Calculated properties

Calculations on a Ce_Hf center in HfTiO4 (hafnium titanate) in P-1 with r²SCAN with HSE06 band edges (remark: further charges may be stable) yield an emission width at 300 K (hole capture at charge -1) of 0.55 eV.

Calculations on a Sb_Ga center in InGa2Sb3 in Cc (site 4a: 0.0 0.42 -0.0) with r²SCAN+rVV10 with HSE06 band edges yield an emission width at 300 K (hole capture at charge +1) of 0.17 eV.

Calculations on a Rb_Ba center in RbBaScSi3O9 in P21/c with r²SCAN with HSE06 band edges (remark: further charges may be stable) yield an emission width at 300 K (electron capture at charge 0) of 0.84 eV.

Calculations on a V_Ga center in GaAlP2 in P-4m2 with r²SCAN with HSE06 band edges (remark: further charges may be stable) yield an emission width at 300 K (hole capture at charge -2) of 0.22 eV.

Calculations on a C_P center in GeP2 (germanium diphosphide) in Pbam (Wyckoff position 4h (0.05, 0.9, 0.5)) with r²SCAN+rVV10 with HSE06 band edges yield an emission width at 300 K (electron capture at charge 0) of 0.30 eV.

With r²SCAN with HSE06 band edges, we obtain for O on P's site in Sr3(BO3)P in P63/mmc an emission width at 300 K (hole capture at charge 0) of 0.50 eV.

With r²SCAN with HSE06 band edges, we obtain for Si on N's site in orthorhombic BeSiN2 in Pna21 (site 4a at 0.08 0.62 0.37) (remark: further charges may be stable) an emission width at 300 K (hole capture at charge -1) of 0.65 eV.

With r²SCAN+rVV10 with HSE06 band edges, we obtain for interstitial Te in MgCdTe2 in Pmc21 (remark: further charges may be stable) an emission width at 300 K (electron capture at charge +1) of 0.28 eV.

With r²SCAN with HSE06 band edges, we obtain for Li on Ca's site in SrCa5S6 in C2/m (site 4g at 0 0.33 0) an emission width at 300 K (electron capture at charge 0) of 0.40 eV.

With r²SCAN with HSE06 band edges, we obtain for titanium-site vanadium in rutile (titanium dioxide) an emission width at 300 K (hole capture at charge 0) of 0.62 eV.

Calculations on a V_O center in RbDyO2 in R-3m with r²SCAN with HSE06 band edges (remark: further charges may be stable) yield an emission width at 300 K (hole capture at charge +1) of 0.53 eV.

With r²SCAN+rVV10 with HSE06 band edges, we obtain for As on Ge's site in cristobalite-like GeSe2 in I-42d an emission width at 300 K (electron capture at charge 0) of 0.37 eV.